Calculations on TaPtCu₄ [F4̄3m] with HSE06 hybrid DFT yield a volume of the conventional unit cell (24 atoms) of 309.9 Å³.
With DFT-LDA, we obtain for TaRuP [F4̄3m] a volume of the conventional unit cell (12 atoms) of 190.4 Å³.
Calculations on SrZrSi₂ [Amm2] with DFT (PBEsol) yield a volume of the conventional unit cell of 175.6 Å³ and a number of formula units Z of 2.
With DFT (PBEsol), we obtain for BiGa₂AlN₄ [Pm] a volume of the conventional unit cell of 105.7 Å³ and a number of formula units Z of 1.
With r2SCAN+U, we obtain for Ba₂FeWO₆ [I4/mmm] a volume of the conventional unit cell (Z = 2) of 272.6 Å³.
With rev-vdW-DF2, we obtain for MoSnSSe₃ [Cm] a volume of the conventional unit cell of 283.4 Å³, a number of formula units Z of 2 and a volume per atom of 23.62 Å³.
With PET-OMat-S (machine-learned potential), we obtain for NiCu [Cmmm] a volume of the conventional unit cell of 44.99 Å³ and a number of atoms in the cell of 4.
With CHGNet 0.3.0+D3(BJ) (machine-learned potential), we obtain for bcc Ar [Im-3m] a volume of the conventional unit cell (2 atoms) of 75.34 Å³.
Calculations on BaCuTiH6 [F-43m] with PET-OMat-S (machine-learned potential) yield a volume of the conventional unit cell (Z = 4) of 458.3 Å³.
Calculations on CuHg(SeO3)2 [P21/c] with HSE06+D3 yield a volume of the conventional unit cell of 572.8 Å³ and a number of atoms in the cell of 40.
With r2SCAN meta-GGA, we obtain for LiAgGa2Se3Te [P1] a volume of the conventional unit cell (8 atoms) of 204.5 Å³ and a volume per atom of 25.56 Å³.
With r2SCAN+rVV10, we obtain for Cs₂CuTaS₄ [Fddd] a volume of the conventional unit cell (Z = 8) of 1926 Å³ and a volume per atom of 30.09 Å³.